Simulation summary

Crystal & Symmetry & System & Functional & Remark & Result \\
\hline
NiAs-type CoSe & P63/mmc & - & DFT (r2SCAN) & - & spectral reflectance R(λ) at 450 nm 41 %; spectral reflectance R(λ) at 550 nm 54 %; spectral reflectance R(λ) at 633 nm 56 %; spectral reflectance R(λ) at 650 nm 56 % \\
BiIn2FeO6 & R3 & - & hybrid DFT (HSE06) & not the ground state & formation enthalpy -1.4 eV/atom \\
monoclinic Bi1 Nb1 Ni1 Se3 & No. 11 & - & DFT (r2SCAN) & - & shortest Ni–Se distance 2.35 Å; shortest Nb–Se distance 2.51 Å; nearest-neighbour Bi–Bi distance 3.05 Å \\
cubic antiperovskite Ca$_3$SnO & - & -4.5% uniaxial strain along [111], other dimensions held & r²SCAN+SOC & - & calculated bandgap 0.0 eV \\
monoclinic Ga2 S3 Te1 Tl2 & No. 6 & - & PET-OMat-S (machine-learned potential) & doubtful: it relaxed to a cell whose proportions differ from the given one's by over 8% & lowest optical phonon frequency at Γ (imaginary shown as negative) 34.12 cm^-1 \\
KBiTi2O6 & I4mm & temperature: 300, bands: hse06, carriers: holes, doping: 19 & perturbation theory (r²SCAN) & - & high-frequency dielectric constant used as input to AMSET 5.0 \\
rhombohedral O6 Sn1 Sr1 Tl2 & No. 146 & - & DFT (r2SCAN) & - & number of 6s electrons per thallium atom in filled states 0.8; occupied Tl 6s band center relative to the valence band maximum -5.00 eV; number of 6p electrons per thallium atom in filled states 0.7; occupied Tl 6p band center relative to the valence band maximum -2.36 eV; number of 5s electrons per tin atom in filled states 0.7; occupied Sn 5s band center relative to the valence band maximum -5.61 eV \\
AlP/Al$_{0.3125}$Ga$_{0.6875}$As$_{0.625}$P$_{0.25}$Sb$_{0.125}$ heterojunction on a (001) GaAs substrate & - & - & HSE06 + spin-orbit coupling & - & valence band offset E$_v$(AlP) − E$_v$(Al$_{0.3125}$Ga$_{0.6875}$As$_{0.625}$P$_{0.25}$Sb$_{0.125}$) -0.857 eV; calculated energy gap of AlP 1.89 eV; calculated energy gap of Al$_{0.3125}$Ga$_{0.6875}$As$_{0.625}$P$_{0.25}$Sb$_{0.125}$ 1.71 eV \\
monoclinic Co1 Ge1 Pt1 & No. 11 & - & DFT (r2SCAN) & - & average spin moment per Co atom including induced moments 1.43 μ_B \\
orthorhombic Fe2 Ge1 Rh5 & No. 55 & - & DFT (r2SCAN) & - & net magnetic moment μ 1.2 μB/atom \\
ErMg (110) deposited on ZrSe$_2$ (0001) & - & - & r²SCAN+rVV10 with HSE06 band edges & this method failed a lab check: a barrier's change between two metals on one substrate; 4f levels left out & n-type SBH 0.14 eV; p-type SBH 0.71 eV \\
orthorhombic Hf1 O4 Sn1 & No. 47 & - & DFT (r2SCAN) & - & volume 12 Å3/atom \\